r²SCAN gives Ca3 Cu2 Si4 Zn2 (space group Immm) an unscreened plasma energy of the conduction electrons of 3.75 eV, a lowest unscreened intraband plasma energy over electric-field directions of 2.70 eV, an energy of the lowest-lying plasmon of 14.09 eV, a solar absorptivity of the opaque material of 51 %, a T_vis of a 10 nm film of 31 % and a width of the hyperbolic region of 0.00 eV.
r²SCAN predicts that Mg4 N12 P6 Se1(110) surface (space group I-43m) (half a plane of P termination above 2 N, from the bulk band edges) has a surface ionization potential of 7.07 eV.